Computed values

r2SCAN+rVV10 predicts that Ag1 P2 S6 Sc1 (P-31c, #163) has a static bulk modulus of 25 GPa, a bulk modulus at 0 K of 24 GPa, a bulk modulus at 300 K of 21 GPa, a heat capacity at constant pressure at 300 K of 216 J/(mol K) and a specific heat at 300 K of 0.530 J/(g K). r2SCAN predicts that Ba(O2)3 (C2/c) has a static bulk modulus of 24 GPa, a bulk modulus at 0 K of 21 GPa, a bulk modulus at 300 K of 14 GPa, a heat capacity at constant pressure at 300 K of 154.0 J/(mol K) and a specific heat at 300 K of 0.659 J/(g K). r2SCAN+rVV10 gives hexagonal BN a static bulk modulus of 35 GPa, a bulk modulus at 0 K of 34 GPa, a bulk modulus at 300 K of 31 GPa, a heat capacity at constant pressure at 300 K of 19.8 J/(mol K) and a specific heat at 300 K of 0.794 J/(g K). In experiments on it, the bulk modulus is 36.5 GPa (hexagonal) and the heat capacity is 19.7 J/(mol K) (hexagonal, 298 K). r2SCAN+rVV10 gives β-SeO2 a static bulk modulus of 26 GPa, a bulk modulus at 0 K of 25 GPa, a bulk modulus at 300 K of 21 GPa, a heat capacity at constant pressure at 300 K of 58.2 J/(mol K) and a specific heat at 300 K of 0.524 J/(g K). Experimentally, SeO2 (P42/mbc) has a heat capacity of 58 J/(mol K). r2SCAN gives Ba2 Mo1 O5 (Pna2_1, #33) a static bulk modulus of 62 GPa, a bulk modulus at 0 K of 60 GPa, a bulk modulus at 300 K of 53 GPa, a heat capacity at constant pressure at 300 K of 164.0 J/(mol K) and a specific heat at 300 K of 0.365 J/(g K). r2SCAN gives tetragonal BaO2 a static bulk modulus of 77 GPa, a bulk modulus at 0 K of 74 GPa, a bulk modulus at 300 K of 70 GPa, a heat capacity at constant pressure at 300 K of 68.1 J/(mol K) and a specific heat at 300 K of 0.403 J/(g K). In the lab, it shows a bulk modulus of 105 GPa and a heat capacity of 16.1 cal/(mol K) (298.15 K). r2SCAN predicts that AgInS2 (R-3m) has a static bulk modulus of 76 GPa, a bulk modulus at 0 K of 74 GPa, a bulk modulus at 300 K of 69 GPa, a heat capacity at constant pressure at 300 K of 98.8 J/(mol K) and a specific heat at 300 K of 0.345 J/(g K). In the lab, AgInS2 (chalcopyrite, I-42d) shows a bulk modulus of 54.1 GPa.